intermetallic Mg6AgAu (P-6m2) / r²SCAN / width of the hyperbolic frequency range: 0.00 eV / average imaginary part of the interband relative permittivity (800–2500 nm): 41
ruthenium iridium oxide (Ru3IrO8) (Immm) / r²SCAN / Ru-projected mean phonon frequency: 259 cm^-1 / Ir-projected mean phonon frequency: 204 cm^-1 / O-projected mean phonon frequency: 514 cm^-1
C8H6N2O2S4 (P-1) / rVV10 / calculated smallest valence-to-conduction band gap at the same k-point: 1.101 eV
zinc indium tin oxide (ZnIn2SnO6) (R3) / Boltzmann equation in r2SCAN / r2SCAN coherence fraction κ_C/(κ_P + κ_C) at 300 K: 4.32 % / max-to-min anisotropy ratio of the phonon thermal conductivity at 300 K from r²SCAN BTE calculations: 1.05 / lattice thermal conductivity along the least conductive direction at 300 K (BTE, r2SCAN): 6.70 W/(m K) / mode-averaged phonon linewidth normalized by frequency at 300 K with the r2SCAN meta-GGA: 2.1 % / directionally averaged lattice thermal conductivity κ_L at 300 K from the r2SCAN phonon BTE: 6.92 W/(m K)